{"compound": "Mg2InVO6", "space_group": "R3", "system": "neutral vanadium-on-In antisite, 40-atom host supercell", "method": "PBEsol+U", "total spin magnetic moment of the cell [μ_B]": 2, "largest on-site spin moment [μ_B]": 0.671}
{"compound": "FePd2Cu", "space_group": "P4/mmm", "system": "+0.75% uniaxial strain along [001]", "method": "MACE-MPA-0 (machine-learned potential)", "energy relative to the unstrained structure [meV atom⁻¹]": 0.203, "longitudinal stress in uniaxial tension (+) or compression (−) [GPa]": 0.625}
{"compound": "RbNa2CuO2", "space_group": "I4/mmm", "method": "DFT-PBEsol", "calculated density [g/cc]": 3.730, "⟨dNN⟩ [angstrom]": 2.179, "length of lattice vector a [angstrom]": 4.616, "mean distance between the rubidium site and the 22 closest atoms [angstrom]": 3.418}
{"compound": "Rb2NaZnF6", "space_group": "Fm-3m", "method": "DFT (r2SCAN)", "magnetization [T]": 0.078, "spin polarization ratio at the Fermi level [%]": -100}
{"compound": "MgNiF6", "space_group": "R-3m", "method": "r2SCAN+U+rVV10", "magnitude of CQ(Ni) [MHz]": 8.48, "frequency of the uppermost Ni NQR line [MHz]": 4.24, "F-site Vzz [×10²¹ V/m²]": 20.8, "F quadrupolar asymmetry parameter ηQ": 0.32}
{"compound": "MnOF", "space_group": "R-3m", "method": "r2SCAN+U", "energy above hull (E_hull) [meV atom⁻¹]": 235, "calculated density [g/cc]": 4.91}
{"compound": "GeHF5", "space_group": "Cc", "method": "r2SCAN+rVV10", "CBM effective mass [m0]": 0.81}
{"compound": "KNa2PuCl6", "space_group": "R3", "method": "r2SCAN+U", "Pu spin moment magnitude (with SOC) [μ_B]": 4.56, "total spin mag. moment incl. SO coupling [μB per formula unit]": 4.85}
{"compound": "LaSc2H3At6", "space_group": "Cm", "system": "on the lattice of LaSc2F3At6", "method": "rVV10", "softest optical mode frequency at q = 0 (negative if unstable) [1/cm]": -68.90}
{"compound": "BaAg2Pa2S7", "space_group": "I4/mmm", "method": "r2SCAN+rVV10", "calculated bandgap [eV]": 0.46}
{"compound": "manganese niobate (MnNb2O6)", "space_group": "C2/m", "method": "DFT (r2SCAN)", "remark": "doubtful; without LO-TO splitting", "highest phonon wavenumber at q = 0 (without LO–TO splitting) [1/cm]": 840}
{"compound": "Zr2AuC", "space_group": "Cmcm", "method": "DFT (r2SCAN)", "Zr 4d partial density of states at the Fermi level per eV per Zr atom": 0.88, "Au 5d partial density of states at the Fermi level per eV per Au atom": 0.091, "C 2p partial density of states at the Fermi level per eV per C atom": 0.13}
{"compound": "KCN4HO5", "space_group": "Cc", "method": "DFT (r2SCAN)", "energy above hull (E_hull) [meV atom⁻¹]": 408, "atomisation energy per atom [eV per atom]": 4.17, "calculated density [g/cc]": 2.14}
{"compound": "CuZnGaSe3", "space_group": "Cm", "system": "Cu_Zn center", "method": "r2SCAN with HSE06 band edges", "(0/-1) defect level above the top of the valence band [eV]": 0.40, "(0/-1) defect level below the bottom of the conduction band [eV]": 0.80}
{"compound": "beta-gallium oxide", "system": "F_O-F_O", "method": "hybrid DFT (HSE06)", "total magnetization for charge state q = +2 [μ_B]": 0}
{"compound": "Ti4VIn3", "space_group": "P4/mmm", "method": "DFT (r2SCAN)", "electron occupation of the 5p subshell per indium atom": 2.5, "DOS-weighted average of E − EF over occupied In 5p states [eV]": -3.07}